Computed values

DFT (r2SCAN) gives CsPbInBr6 in P312 a r²SCAN energy gap without spin-orbit interaction of 2.99 eV.
r2SCAN+rVV10 with HSE06 band edges gives the cubic InP (110)/tetragonal Cu2HgSiTe4 (001) interface a valence-band edge of the film above that of the substrate of -0.83 eV and a conduction-band edge of the film above that of the substrate of -0.14 eV.